{"formula": "Co3C2O10Se2", "sg": "C2/m", "case": "at 600 K", "xc": "r2SCAN+U", "lattice thermal conductivity κL of an individual 100 nm crystallite along the a axis [W/mK]": 2.2, "b-axis lattice thermal conductivity of a single 100 nm grain [W/mK]": 1.7, "grain-interior phonon thermal conductivity parallel to c at 100 nm grain size [W/mK]": 1.2}
{"formula": "TiNi3Zn2", "sg": "P4/mmm", "xc": "r2SCAN", "Drude plasma frequency [eV]": 4.38, "RMS Fermi velocity [×10⁵ m/s]": 4.40, "electrical resistivity times electron MFP [×10⁻¹⁶ Ω m²]": 12.3, "ħω_p,min [eV]": 4.18, "plasma frequency along the direction where it is highest [eV]": 4.76, "ρ × λ (best axis) [×10⁻¹⁶ Ω m²]": 12.0}
{"formula": "Pt2K3O4", "sg": "Cmcm", "case": "neutral Pt monovacancy (site 2 of 2), 36-atom cell", "xc": "BEEF-vdW", "average DOS within approximately ±0.4 eV of the Fermi level [states/eV per atom]": 0.662}
{"formula": "Bi2Ba2O5", "sg": "P2_1/c", "xc": "r2SCAN", "phonon cut-off frequency ν_max [cm-1]": 625, "highest Γ-point LO phonon wavenumber [cm-1]": 625, "average phonon wavenumber [cm-1]": 225, "Debye temperature from the mean phonon frequency [K]": 432, "width of the widest forbidden frequency range between phonon bands [cm-1]": 23, "ZPE [meV/atom]": 41.9}
{"formula": "YCo", "sg": "R-3m", "xc": "r2SCAN+rVV10", "reflectivity at 450 nm [%]": 49, "reflectivity at 550 nm [%]": 53, "reflectivity at 633 nm [%]": 50, "reflectivity at 650 nm [%]": 50}
{"formula": "ScLuO2", "sg": "R-3m", "xc": "HSE06", "theoretical band gap Eg [eV]": 0.00}
{"formula": "Au2Mg5Y", "sg": "Immm", "xc": "r2SCAN", "mean Bader atomic volume of yttrium [Å³]": 18.7, "mean Bader atomic volume of magnesium [Å³]": 10.9, "mean Bader atomic volume of gold [Å³]": 49.7}
{"formula": "lithium cyanamide (Li2CN2)", "sg": "I4/mmm", "case": "S on the N site, in the growth that favours it most", "xc": "r2SCAN with HSE06 band edges", "ΔHf (EF = E_VBM + Eg/2) [eV]": 3.92}
{"formula": "GaScF6", "sg": "Fm-3m", "case": "electrons", "xc": "r2SCAN with spin–orbit coupling", "remark": "The electrons are so heavy that they may hop rather than move in bands, which the calculation assumes", "Seebeck coefficient (1e+18 cm⁻³ doping, 900 K) [μV K⁻¹]": -968, "Seebeck coefficient (1e+19 cm⁻³ doping, 900 K) [μV K⁻¹]": -771, "Seebeck coefficient (1e+20 cm⁻³ doping, 900 K) [μV K⁻¹]": -573, "Seebeck coefficient (1e+21 cm⁻³ doping, 900 K) [μV K⁻¹]": -374}
{"formula": "IrPt3S8", "sg": "R-3m", "xc": "r2SCAN+rVV10", "Drude plasma frequency [eV]": 1.85, "RMS Fermi velocity [×10⁵ m/s]": 2.39, "electrical resistivity times electron MFP [×10⁻¹⁶ Ω m²]": 37.5, "ħω_p,min [eV]": 1.46, "plasma frequency along the direction where it is highest [eV]": 2.02, "ρ × λ (best axis) [×10⁻¹⁶ Ω m²]": 32.5}
{"formula": "PbCdB2O6", "sg": "R-3", "xc": "HSE06", "theoretical smallest valence-to-conduction band separation at the same k-point [eV]": 3.38, "theoretical band gap with SOC [eV]": 2.83, "theoretical smallest direct gap including spin–orbit coupling (SOC) [eV]": 3.38}
{"formula": "OsGa3", "sg": "P42/mnm", "case": "Ge on Ga's site, site 8j at 0.35 0.35 0.27", "xc": "HSE06", "(+1/0) defect level above the top of the valence band [eV]": 1.14, "(+1/0) defect level below the bottom of the conduction band [eV]": 0.01}
{"formula": "film of tetragonal Hf3Te2 (001) on B1 MgO (100)", "xc": "r2SCAN+rVV10", "shortest distance across the interface [angstrom]": 3.31, "interface dipole Δ [eV]": -0.05}
{"formula": "In2Ti8Sb", "sg": "C2/m", "xc": "r2SCAN", "density of states at the Fermi energy [per eV per atom]": 0.50}
{"formula": "Pt2NbAl", "sg": "P4/mmm", "xc": "r2SCAN", "lowest zone-center optical phonon frequency (negative if imaginary) [cm-1]": 86.54}
{"formula": "In2Ga5AlP8", "sg": "P3m1", "xc": "PET-MAD-S 1.6 (machine-learned potential)", "Hill shear modulus [GPa]": 43.54, "Young's modulus (Voigt–Reuss–Hill average) [GPa]": 109.6, "second-order elastic constant C11 [GPa]": 137.3, "second-order elastic constant C12 [GPa]": 51.00, "second-order elastic constant C13 [GPa]": 33.51, "second-order elastic constant C33 [GPa]": 171.4}